DFT results

We ran derived from G0W0 with the Bethe-Salpeter equation (from r²SCAN) on CsH (Cmcm) and found that its calculated mismatch between the optical gap and 3.1 eV is 1.04 eV.